Computed values

## cubic BaNdPt4 in F-43m, #216
GGA-PBEsol results
remark: another spin order may be lower
magnetic moment per formula unit: 3.39 μB

## orthorhombic BaCoF4 in Cmc21, #36
r2SCAN+U results
remark: in its own antiferromagnetic order
M_tot per f.u.: 0.00 μ_B

## tetragonal Ba2TiRuO6 in P4/mmm, #123
rSCAN results
remark: doubtful; another spin order may be lower
total magnetic moment: 2.03 μB/formula unit

## trigonal CaSiTeO6 in P312, #149
r2SCAN+rVV10 results
M_tot: 0.00 μB per formula unit

## cubic Ca2SbBr in Fm-3m, #225
r2SCAN meta-GGA results
magnetic moment per formula unit: 0.00 μB

## tetragonal In2NiF4 in I4/mmm, #139
r2SCAN+rVV10 results
remark: not the ground state
net moment per formula unit: 2.00 μB

## orthorhombic MnFeSn in Pnma, #62
r2SCAN meta-GGA results
net moment: 6.36 μB/formula unit

## NaBaAs3O9·3H2O in P-1
r2SCAN0 results
magnetic moment: 0.00 μB per formula unit

## Co3PdNi2 in P4/mmm
HSE06 hybrid DFT results
remark: another spin order may be lower
magnetic moment per formula unit: 7.64 μB

## monoclinic PbMg12Zn11Se24 in Pm, #6
HSEsol results
total spin moment: 0.00 μB per formula unit

## tetragonal Be12Cr in I4/mmm, #139
GGA-PBEsol results
net moment: 1.35 μB/formula unit

## rhombohedral In2SnP2 in R3m, #160
r2SCAN meta-GGA results
total spin moment: 0.00 μB/formula unit

## Cs6TlGaSb4 in P21/m
r2SCAN meta-GGA results
magnetic moment: 0.00 μB per formula unit

## Mn4Fe2BeSi2 in Amm2
r2SCAN meta-GGA results
total magnetic moment: 17.32 μB per formula unit

## triclinic MoTe3SeI in P-1, #2
rev-vdW-DF2 results
net moment per formula unit: 0.00 μB

## Fe4GaZn in P-1
r2SCAN meta-GGA results
remark: another spin order may be lower
total magnetic moment: 9.69 μB/formula unit